Computed values

crystal	space group	functional	result
HfZrN2	I41/amd, tetragonal	AM05	cell volume V 185.8 Å³; number of atoms in the cell 16
CsCl-type HfRu	-	r2SCAN+rVV10	cell volume (Z = 1) 33.32 Å³; volume per atom 16.66 Å³
Ru3Ir	P-6m2	MS2	volume of the unit cell 54.30 Å³; number of formula units Z 1
MnAl	Pmma	DFT-r2SCAN	conventional cell volume (Z = 6) 167.5 Å³
Sr2ZrTiO6	Fm-3m	DFT-PBE	unit cell volume 536.0 Å³; number of atoms in the cell 40
magnesium monoxide	P42/mnm, tetragonal	DFT-PBEsol	volume of the unit cell 99.47 Å³; number of atoms in the cell 8
TiNi9Al2	P4/mmm	DFT-r2SCAN	volume of the conventional unit cell 133.1 Å³; number of atoms in the cell 12; volume per atom 11.09 Å³
Ca7Bi3O2	I4/mmm, tetragonal	DFT (LDA)	unit cell volume (24 atoms) 563.1 Å³
CuNiF5	C2, monoclinic	r2SCAN+U	cell volume V (28 atoms) 304.1 Å³
cubic calcium titanium trioxide	-	DFT-r2SCAN	cell volume V 57.16 Å³; number of formula units Z 1
HfRuCoGa	F-43m, cubic	DFT-r2SCAN	unit cell volume 228.1 Å³; number of atoms in the cell 16
EuAg4Au	Cmmm, orthorhombic	DFT-PBEsol	cell volume 243.1 Å³; number of atoms in the cell 12
Ge2SSeTe2	P3m1, trigonal	vdW-DF-cx	volume of the unit cell 148.1 Å³; number of atoms in the cell 6
C15 ScCo2	-	HSE06+D3	cell volume V 337.7 Å³; number of atoms in the cell 24
K3Cr4O12(PO4)	Cc, monoclinic	DFT-r2SCAN	volume of the conventional unit cell 1561 Å³; number of formula units Z 4
La3AgGeS7	P63	SevenNet-0+D3(BJ) (machine-learned potential)	volume of the conventional unit cell (24 atoms) 539.3 Å³; volume per atom 22.47 Å³
magnesium fluoroborate	P-3m1, trigonal	vdW-DF-cx	unit cell volume 120.4 Å³; number of atoms in the cell 11
K3FeNp2O9	P-3m1, trigonal	DFT-r2SCAN	cell volume 208.7 Å³; number of atoms in the cell 15
ZnSbCl7	Fddd, orthorhombic	r2SCAN+rVV10	volume of the unit cell 3574 Å³; number of atoms in the cell 144
Li6AsSb	P-6m2, hexagonal	PET-OMAD-S (machine-learned potential)	conventional cell volume 140.2 Å³; number of formula units Z 1
Zn3SSe2	Immm, orthorhombic	rev-vdW-DF2	unit cell volume 221.0 Å³; number of atoms in the cell 12; volume per atom 18.42 Å³
Nb4S6SeTe	P3m1	PBE+D3(BJ)	volume of the unit cell 237.2 Å³; number of formula units Z 1
tetragonal strontium molybdate(VI)	-	PBE+U	cell volume 364.1 Å³; number of atoms in the cell 24; volume per atom 15.17 Å³
Ca5Mn2O7	Immm, orthorhombic	r2SCAN+U	volume of the conventional unit cell 362.3 Å³; number of atoms in the cell 28
LiCrSe2	P-3m1, trigonal	DFT-PBE	unit cell volume (4 atoms) 74.12 Å³
NbCoTe2	P3m1, trigonal	DFT (LDA)	cell volume V (4 atoms) 88.75 Å³; volume per atom 22.19 Å³
lithium iron arsenide	P4/nmm, tetragonal	PET-OMat-S (machine-learned potential)	volume of the conventional unit cell 86.87 Å³; number of atoms in the cell 6
Cd3S2Te	R3m	Stillinger-Weber (force field)	volume of the conventional unit cell (hexagonal axes) 496.6 Å³; number of formula units Z 3
PtCuOSe	R3m, rhombohedral	PET-OMAD-S (machine-learned potential)	cell volume V (hexagonal axes, 12 atoms) 166.9 Å³; volume per atom 13.90 Å³
Pb3Sn2O7	R-3c, rhombohedral	DFT-PBEsol	volume of the conventional unit cell (hexagonal axes) 4787 Å³; number of atoms in the cell 216
body-centered cubic elemental rubidium	-	MACE-MPA-0 (machine-learned potential)	volume of the unit cell 176.8 Å³; number of atoms in the cell 2
In2V3Cl8	P63mc, hexagonal	r2SCAN+rVV10	unit cell volume (26 atoms) 681.5 Å³